Computed values

At the GGA-PBEsol level, BaCuTe2 (P4/nmm) (-0.5% biaxial strain in the (001) plane) shows a N(E) within ~0.2 eV of EF of 0.201 states/eV per atom, an energy relative to the unstrained structure of 0.426 meV/atom and an average in-plane normal stress (+ tensile, − compressive) of -0.507 GPa.
At the HSE level, SrMgAg5 (I-4m2, #119) (biaxial ε∥ = +1%, (001) plane) shows a N(E) within ~0.2 eV of EF of 0.348 states/eV per atom, an energy relative to the unstrained structure of 1.329 meV/atom and an average in-plane normal stress (+ tensile, − compressive) of 1.058 GPa.
At the WC level, YPd2Al (P63/mmc, #194) (biaxial ε∥ = -1%, (0001) plane) shows a N(E) within ~0.2 eV of EF of 0.567 states/eV per atom.
According to LAK, CdPbAs2 (P-4m2, #115) (at the lattice parameters of CdSnAs2) has a N(E) within ~0.2 eV of EF of 0.093 states/eV per atom.